Simulation summary

crystal  space group  system  functional  remark  result
La2Mg4PtAg  Amm2  -  DFT-r2SCAN  -  C44 25.1 GPa; C55 28.8 GPa; C66 47.5 GPa
BaPt2P (001) surface  #141  a half-occupied layer of Pt termination above BaP  r²SCAN+rVV10  -  workfunction 1.9 eV
Zr3RhIrAuZn3  P-6  -  DFT-r2SCAN  -  bulk elastic modulus 151 GPa
Y2O2(SO4)  C2/c  at 300 K  DFT-r2SCAN  -  lattice thermal conductivity κL in the a direction 3.0 W m-1 K-1; κph ∥ b 5.6 W m-1 K-1; c-axis lattice thermal conductivity 4.8 W m-1 K-1
NaCuC2  P4/mmm  -  DFT-HSE06  -  softest optical mode frequency at q = 0 (negative if unstable) 100.4 cm⁻¹
Nd5As2O10Cl  #12  -  DFT-HSE06  4f levels left out  computed direct gap Eg^dir 4.50 eV
PaTaVO6  #163  -  DFT-HSE06  -  computed direct gap Eg^dir 2.57 eV; computed E_gap with SO coupling 2.44 eV
Sr2Rh4AgSb3  #115  -  DFT-r2SCAN  -  5p-projected electron count per Sb site in the occupied bands 3.6; occupied Sb 5p band center relative to the Fermi level -3.74 eV
In5N4P  #160  under uniaxial strain of -2.25% in the [0001] direction  r²SCAN-L  -  computed bandgap energy 0.0 eV
Mn2Pt5Ga  #65  -  DFT-r2SCAN  -  magnetic moment 1.2 μB/atom
C12H8FeN10 (001) surface  #12  H termination above N, from the bulk band edges  DFT-HSE06  -  E_vac − E_VBM 5.6 eV
tetragonal garnet CaGeO3  -  Ca(Ge), at (0, 0.25, 0.62) on the 4b Wyckoff position  DD-RSH-CAM  further charges may be stable  (-2/-1) double acceptor level above the valence band 2.64 eV; (-2/-1) double acceptor level below the conduction band 3.76 eV
Fe2Co4AlGaC2  I4/mmm  -  DFT-PBEsol  -  DOS within ~0.4 eV of EF 0.854 states/eV per atom; spin polarization near EF -16.80 %; G_Hill 135.4 GPa; isotropic Young's modulus in the Voigt–Reuss–Hill (VRH) scheme 345.1 GPa; maximum zone-centre phonon frequency ω_max of the modelled cell 821.5 cm⁻¹; maximum atom-resolved spin moment 0.392 μB
RbVH2Cl8  #2  -  r²SCAN+rVV10  -  convex hull distance ΔE_hull 18 meV per atom; cohesive energy per atom 2.99 eV per atom; density 2.57 g/cm³
K3Y2SbTe6  #12  -  r²SCAN with spin–orbit coupling  -  SOC-induced valence-band spin splitting 0.00 meV; spin-splitting coefficient αVB 0.00 eV Å; magnitude of the conduction-band spin splitting 0.00 meV; conduction-band spin-splitting constant α 0.00 eV Å
TaV3  #225  -  DFT-PBEsol  -  V/N 14 Å3/atom
Ca2TiVO6  #12  -  r²SCAN+U  -  maximum spin moment within an atomic sphere 0.76 μB
NiRh4IrGa2  P4/mmm  -  r²SCAN with spin–orbit coupling  -  orbital moment per Ni atom (M ∥ c) 0.072 μB; m_orb(Ni) for M ∥ a 0.049 μB
Cs2MoF5  #123  -  PET-OMat-S (machine-learned potential)  not the ground state  softest optical mode frequency at q = 0 (negative if unstable) 36.08 cm⁻¹
La2NiAg3  #25  -  DFT-r2SCAN  -  wavelength of the reflectance dip 560 nm; reflectance at the local minimum of the reflection spectrum 51 %
chalcopyrite CdSnAs2  -  +1.6% (110) biaxial strain  DFT-PBEsol  -  V/N 28 Å3/atom
CuIn4SnS8  #160  -  DFT-r2SCAN  -  C11 116 GPa; C12 56.2 GPa; C13 48.5 GPa; C33 107 GPa; C44 22.4 GPa; C14 11.2 GPa
Hg2WO4  #15  temperature: 900, bands: hse06, doping: 19  Boltzmann transport at a constant relaxation time (r²SCAN's bands fitted to HSE06's, with spin-orbit coupling)  -  thermoelectric power from the band structure alone for 10¹⁹ electrons/cm³ at 900 K -509 μV K⁻¹; m*_cond (10¹⁹ electrons/cm³, 900 K) 0.82 m0; Fermi surface complexity factor at an electron concentration of 10¹⁹ cm⁻³ and 900 K 3.1; n-type PF_max (900 K, τ = 10 fs) 55.9 μW/(cm K²); maximum n-type power factor along the best axis at 900 K (τ = 10 fs) 112.5 μW/(cm K²); n-type PF_best/PF_worst at 900 K and the optimal doping for the best axis 6.4
Sr2CuZn2P3  P63/mmc  at 300 K  DFT-r2SCAN  -  κL along a in a single 100 nm grain 4.8 W m-1 K-1; b-axis lattice thermal conductivity of a single 100 nm grain 4.8 W m-1 K-1; κL along c in a single 100 nm grain 2.2 W m-1 K-1